First-principles data

At the r2SCAN level, the 193Ir Mössbauer parameters of InIr3Sc2 in P-3m1, #164 shows a mean IS (vs. metallic Ir) of -0.05 mm/s.
According to r2SCAN, the 193Ir Mössbauer parameters of Ga2Ir3Ti2 in R-3m, #166 has a mean IS (vs. metallic Ir) of 0.64 mm/s.
At the r2SCAN level, the 193Ir Mössbauer spectrum of Tb2Ir3Ge5 in Ibam shows a mean IS (vs. metallic Ir) of -0.02 mm/s.
According to r2SCAN, the 193Ir Mössbauer spectrum of Sr2NiIr3Sb4 in P-4m2 has a mean IS (vs. metallic Ir) of -0.19 mm/s.
At the r2SCAN level, the 193Ir Mössbauer parameters of Co2Ir3Rh5 in C2/m, #12 shows a mean IS (vs. metallic Ir) of 0.64 mm/s.
At the r2SCAN level, the 193Ir Mössbauer parameters of In2Ir3Zn in P4/mmm, #123 shows a mean IS (vs. metallic Ir) of -1.53 mm/s.
According to r2SCAN, the 193Ir Mössbauer parameters of Ga3Ir5 in Cmmm, #65 has a mean IS (vs. metallic Ir) of -0.74 mm/s.
According to r2SCAN, the 193Ir Mössbauer parameters of Ge2Ir2Th in P4/nmm, #129 has a mean IS (vs. metallic Ir) of 0.07 mm/s.
According to r2SCAN, the 193Ir Mössbauer parameters of B4Fe9Ir3 in Pm, #6 has a mean IS (vs. metallic Ir) of 0.05 mm/s.
At the r2SCAN level, the 193Ir Mössbauer spectrum of IrIn in C2/m shows a mean IS (vs. metallic Ir) of -0.94 mm/s.